DFT results

At the r²SCAN level, NpNi (Fd-3m) shows an absolute local spin moment on Np including SOC of 1.99 Bohr magnetons and an absolute local spin moment on Ni including SOC of 0.19 Bohr magnetons.
According to r2SCAN+SOC, neutral C_{i} in Ca4Au5Si3 (Cm) (36-atom cell, from the pure elements) (remark: doubtful: it includes the strain energy of another functional's geometry) has a formation enthalpy of 1.5 eV.